Computed values

Task: estimate the r2SCAN meta-GGA result for La₂Pd₄AlGe₃ (lanthanum palladium aluminum germanide) in P4̄m2, #115.
Answer: states at the Fermi level 0.57 per eV per atom

Q: What does r2SCAN+U give for Ca2La8Cr5Ti5O30 in P-1?
A: The electrons per atom (filled shells, La 5d) is 1.1, the band centre from the valence band top (filled shells, La 5d) is -5.56 eV, the electrons per atom (filled shells, La 4f) is 0.2, the band centre from the valence band top (filled shells, La 4f) is -4.57 eV, the electrons per atom (filled shells, Cr 3d) is 4.1 and the band centre from the valence band top (filled shells, Cr 3d) is -4.24 eV.

Task: estimate the r2SCAN + SOC result for valence-band holes in Mg₂HgSe₃ (magnesium mercury selenide) in Cc, #9.
Answer: highest power factor over relaxation time (300 K) 10 ×10¹⁰ W/(m K² s), highest power factor over relaxation time (600 K) 24 ×10¹⁰ W/(m K² s) and highest power factor over relaxation time (900 K) 34 ×10¹⁰ W/(m K² s)

Task: estimate the r2SCAN with HSE06 band edges result for substitutional Al on the Sn site (Al_Sn) in dolomite-type MgSn(BO₃)₂ (remark: further charges may be stable).
Answer: unpaired electrons (charge 0) 1 and unpaired electrons (charge -1) 0.00

Q: What does r2SCAN+rVV10 give for C₄H₃N₂O₃PZn in P2₁/c, #14?
A: The field gradient Vzz (Zn) is -3.89 ×10²¹ V/m², the field gradient's asymmetry (Zn) is 0.52, the quadrupole coupling size (Zn) is 11.5 MHz, the highest NQR line (Zn) is 3.29 MHz, the field gradient Vzz (P) is 1.97 ×10²¹ V/m² and the field gradient's asymmetry (P) is 0.68.

Task: estimate the r2SCAN meta-GGA result for RbTmBeS₃ (rubidium thulium beryllium sulfide) in Cmcm, #63.
Answer: electron mass (along a) 0.32 m_e, electron mass (along b) 1.2 m_e and electron mass (along c) 1.2 m_e

Q: What does r2SCAN meta-GGA give for a neutral Sr vacancy defect (Vac_Sr) in Sr₂TaO₃N in Cmcm, #63 (Sr-rich limit)?
A: The unrelaxed formation energy is 8.03 eV.

Task: estimate the r2SCAN + SOC result for Fe2Ir3 in R-3m.
Answer: magnetic anisotropy constant 12.7 MJ/m³ and magnetic anisotropy energy 2.7 meV per magnetic atom

Q: What does r2SCAN meta-GGA give for sulvanite-type Cu₃TaTe₄?
A: The formation energy is -0.33 eV per atom.

Task: estimate the r2SCAN meta-GGA result for La₂GaAl₂Ge (lanthanum gallium aluminum germanide) in P6̄m2, #187.
Answer: calculated band gap 0.00 eV

Q: What does r2SCAN meta-GGA give for LaZnIn4 in P21/m?
A: The volume is 24.9 Å³ per atom.

Task: estimate the r2SCAN+U result for SrNi2V2O8 in R-3 (at 300 K).
Answer: cubic forces at classical thermal displacements percent of harmonic 16 and four phonon percent of heat carrying phonons scattering 20